Q: What does PBE+D3(BJ) give for K6O2BrI (P4/mmm)?
A: The unit cell volume is 286.2 Å³, the number of formula units Z is 1 and the volume per atom is 28.62 Å³.

Task: estimate the r²SCAN+rVV10 result for rocksalt SnTe.
Answer: volume of the unit cell 255.2 Å³, number of atoms in the cell 8 and volume per atom 31.90 Å³

Task: estimate the DFT (r2SCAN) result for MgZnO2 (P4/nmm).
Answer: volume of the unit cell 76.20 Å³ and number of formula units Z 2

Q: What does HSE06+D3 give for BiBr2I (C2/m)?
A: The cell volume is 644.1 Å³ and the number of atoms in the cell is 16.

Task: estimate the MACE-MPA-0 (machine-learned potential) result for Ir6NiRu (Cmmm).
Answer: cell volume V 224.6 Å³, number of atoms in the cell 16 and volume per atom 14.04 Å³

Q: What does hybrid DFT (HSE06) give for CaTa2NbON5 (P31)?
A: The unit cell volume is 363.6 Å³, the number of atoms in the cell is 30 and the volume per atom is 12.12 Å³.

Q: What does DFT (r2SCAN) give for Y3C2 (C2/m)?
A: The unit cell volume (Z = 4) is 410.4 Å³.

Q: What does PET-OMAD-S (machine-learned potential) give for CsBe4As3 (P4/mmm)?
A: The volume of the unit cell (8 atoms) is 145.1 Å³.

Task: estimate the hybrid DFT (HSE06) result for CdMg2STe2 (C222).
Answer: unit cell volume 323.0 Å³, number of atoms in the cell 12 and volume per atom 26.92 Å³

Task: estimate the DFT (PBEsol) result for Sc5In3N8 (Pmmm).
Answer: volume of the unit cell 187.3 Å³ and number of atoms in the cell 16

Q: What does PET-MAD-S 1.6+D3(BJ) (machine-learned potential) give for NaGaSTe (R3m)?
A: The volume of the unit cell (hexagonal axes, Z = 3) is 346.9 Å³ and the volume per atom is 28.91 Å³.

Task: estimate the r²SCANh result for HfV2O6 (C2/m).
Answer: volume of the unit cell (Z = 2) 243.0 Å³ and volume per atom 13.50 Å³